Computed values

Formula	Space group	Case	Functional	Remark	Result
GaCd2AgSe4	Pm	-	r²SCAN with spin–orbit coupling	The undoped crystal's own electrons and holes change the coefficient by 10 μV/K or more up to 10²⁰ per cm³ at 300 K, up to 10²⁰ at 600 K and up to 10²⁰ at 900 K, and the second set's often at heavier doping and lower temperature too. Those values, of which some even have their sign reversed, hang on the gap, and on giving electrons and holes the same relaxation time. r2SCAN usually makes a gap too narrow. HSE06 gives these bands a gap of 0.02 eV	undoped conductivity-to-relaxation-time ratio in the third most conductive principal direction at 300 K 2.1 ×10¹⁸ per Ω m s; undoped conductivity-to-relaxation-time ratio in the third most conductive principal direction at 600 K 4.6 ×10¹⁸ per Ω m s; undoped conductivity-to-relaxation-time ratio in the third most conductive principal direction at 900 K 6.3 ×10¹⁸ per Ω m s
CaZn3S2Se2	R3m	-	GW (G₀W₀@HSE06)	-	computed min. direct gap 2.775 eV
V3S	I-42m	absolute temperature 600 K	r²SCAN	metallic, and in good metals electrons carry most of the heat; by r2SCAN, their part is 3.9 W/(m K) at 300 K; the lattice part leaves out scattering by electrons, so may be too high	κ_lat (a axis) 4.9 W/m·K; lattice thermal conductivity along the b axis 4.9 W/m·K; phonon thermal conductivity parallel to c 5.9 W/m·K
ThKBr5	Cmcm	-	r²SCAN+rVV10	-	V/N 35.5 A^3/atom